Simulation summary

2H-Se2W, complex formed by a W vacancy defect and substitutional P on the Se site by hybrid DFT (HSE06) (remark: P_Se–v_W(-3) may not be converged; P_Se–v_W can rearrange into a lower defect) -> transition level above valence band (-2/-3) 1.39 eV, transition level below conduction band (-2/-3) 0.06 eV
a-Si3N4, substitutional Sr on the Si site, averaged over sites by DFT (r2SCAN) (remark: the same calculation in HSE06 failed its lab check in oxides; a learned potential made the glass) -> transition level above valence band (0/-1) 0.80 eV, transition level above valence band (-1/-2) 1.05 eV, transition level above valence band (0/-2) 0.93 eV
tetragonal Al2CS (I-42d), substitutional F on the S site by hybrid DFT (HSE06) -> transition level above valence band (+1/0) 2.48 eV, transition level below conduction band (+1/0) 0.05 eV
a-O-Zn-Sn (20 at.% Zn and 20 at.% Sn, balance O), interstitial Cu, averaged over sites by hybrid DFT (HSE06) (remark: this method failed its lab check; a learned potential made the glass) -> transition level above valence band (+3/+2) 0.24 eV, transition level below conduction band (+3/+2) 2.27 eV, transition level above valence band (+2/+1) 2.13 eV, transition level below conduction band (+2/+1) 0.37 eV
orthorhombic Ca3OSi (Imma), substitutional F on the O site by hybrid DFT (HSE06) -> transition level above valence band (+1/0) 0.59 eV, transition level below conduction band (+1/0) 0.00 eV
tetragonal BiCu2LaO2Se2 (P4mm), substitutional Mg on the La site by hybrid DFT (HSE06) -> transition level above valence band (0/-1) 0.01 eV, transition level below conduction band (0/-1) 1.00 eV
zinc-blende GaP (F-43m), Si on Ga's site by hybrid DFT (HSE06) -> transition level above valence band (+1/0) 2.15 eV, transition level below conduction band (+1/0) 0.12 eV; vs experimental value: GaP (F-43m): defect level below the conduction band = 82.5 meV, or 0.0825 eV (for Si, donor); GaP (zincblende, F-43m): defect level below the conduction band = 0.082 eV (for Si, donor)
monoclinic Bi2O10Te2W (C2/c), substitutional N on the O site, 8f (0.22, -0.0, 0.45) by hybrid DFT (HSE06) -> transition level above valence band (+3/+2) 0.54 eV, transition level below conduction band (+3/+2) 3.37 eV
orthorhombic CoS3Sb (Pnma), substitutional N on the S site, on the 4c site with fractional coordinates (0.28, 0.25, 0.21) by hybrid DFT (HSE06) -> transition level above valence band (0/-1) 0.01 eV, transition level below conduction band (0/-1) 1.04 eV
Ba5SnTe6 (C2/m), Te on Sn's site by r2SCAN+rVV10 with HSE06 band edges (remark: further charges may be stable) -> transition level above valence band (+2/0) 0.86 eV, transition level below conduction band (+2/0) 1.44 eV, transition level above valence band (0/-1) 1.04 eV, transition level below conduction band (0/-1) 1.26 eV, transition level above valence band (-1/-2) 1.05 eV, transition level below conduction band (-1/-2) 1.25 eV
α-quartz O2Si, complex formed by substitutional Zr on the Si site and substitutional C on the O site by hybrid DFT (HSE06) (remark: C_O–Zr_Si(+4) has rearranged away from the named sites; C_O–Zr_Si(+4) may not be converged; C_O–Zr_Si(+3) has rearranged away from the named sites; C_O–Zr_Si(+3) may not be converged; the host may rearrange around C_O–Zr_Si(+4); a lower state of C_O–Zr_Si(+4) may be missing) -> transition level above valence band (+4/+3) 0.33 eV, transition level below conduction band (+4/+3) 7.45 eV
monoclinic NOSe2Tb3 (C2/m), substitutional C on the N site by r2SCAN with HSE06 band edges (remark: 4f levels left out) -> transition level above valence band (+3/+2) 0.32 eV, transition level below conduction band (+3/+2) 2.61 eV, transition level above valence band (+2/+1) 0.35 eV, transition level below conduction band (+2/+1) 2.58 eV, transition level above valence band (+1/0) 0.83 eV, transition level below conduction band (+1/0) 2.11 eV
hexagonal N2SeZr2 (P6_3/mmc), Se vacancy defect by hybrid DFT (HSE06) (remark: further charges may be stable) -> transition level above valence band (+2/+1) 1.11 eV, transition level below conduction band (+2/+1) 0.04 eV, transition level above valence band (+1/0) 1.14 eV, transition level below conduction band (+1/0) 0.01 eV
rhombohedral MgSSeZn (R3m), Zn vacancy defect by r2SCAN with HSE06 band edges (remark: further charges may be stable) -> transition level above valence band (-1/-2) 1.53 eV, transition level below conduction band (-1/-2) 1.49 eV
monoclinic BiCa2F (P2_1/c), F self-interstitial by r2SCAN+rVV10 with HSE06 band edges (remark: further charges may be stable) -> transition level above valence band (+1/-1) 0.38 eV, transition level below conduction band (+1/-1) 1.18 eV
a-O-La-Hf (18.2 at.% La and 18.2 at.% Hf, balance O), substitutional C on the O site, averaged over sites by hybrid DFT (HSE06) (remark: this method failed its lab check; a learned potential made the glass) -> transition level above valence band (+2/+1) 2.89 eV, transition level below conduction band (+2/+1) 2.44 eV, transition level above valence band (+1/0) 3.39 eV, transition level below conduction band (+1/0) 1.95 eV, transition level above valence band (0/-1) 3.61 eV, transition level below conduction band (0/-1) 1.72 eV
trigonal Cl2SiTb2 (P-3m1), substitutional O on the Cl site by r2SCAN+rVV10 with HSE06 band edges (remark: 4f levels left out) -> transition level above valence band (0/-1) 0.03 eV, transition level below conduction band (0/-1) 0.16 eV
monoclinic O4PdSe (C2/c), substitutional C on the O site, 8f (0.02, 0.23, 0.08) by r2SCAN with HSE06 band edges -> transition level above valence band (+2/+1) 0.25 eV, transition level below conduction band (+2/+1) 3.05 eV, transition level above valence band (+1/0) 0.93 eV, transition level below conduction band (+1/0) 2.37 eV
delafossite CuGaO2 (R-3m), Ni on Cu's site by r2SCAN with HSE06 band edges -> transition level above valence band (+1/0) 0.98 eV, transition level below conduction band (+1/0) 1.47 eV, transition level above valence band (0/-1) 2.14 eV, transition level below conduction band (0/-1) 0.31 eV
polar orthorhombic HfO2 (Pca2_1), substitutional Ti on the Hf site by hybrid DFT (HSE06) (remark: the host may rearrange around Ti_Hf(+2)) -> transition level above valence band (+2/+1) 0.42 eV, transition level below conduction band (+2/+1) 5.66 eV
monoclinic GeNb2Te4 (P2_1/c), substitutional As on the Te site, 4e site (0.06, 0.01, 0.38) by r2SCAN+rVV10 with HSE06 band edges -> transition level above valence band (0/-1) 0.03 eV, transition level below conduction band (0/-1) 0.21 eV
orthorhombic GeO4Ti (Cmmm), substitutional vanadium on the Ti site by r2SCAN with HSE06 band edges -> transition level above valence band (+1/0) 1.70 eV, transition level below conduction band (+1/0) 1.19 eV, transition level above valence band (0/-1) 2.39 eV, transition level below conduction band (0/-1) 0.50 eV
tetragonal BeP2Sn (I-42d), substitutional Al on the Be site by r2SCAN with HSE06 band edges -> transition level above valence band (+1/0) 1.61 eV, transition level below conduction band (+1/0) 0.03 eV
baddeleyite (O2Zr), complex formed by substitutional Y on the Zr site and substitutional Mg on the Zr site by PBE0 (remark: the host may rearrange around Mg_Zr–Y_Zr(+1)) -> transition level above valence band (+1/0) 1.11 eV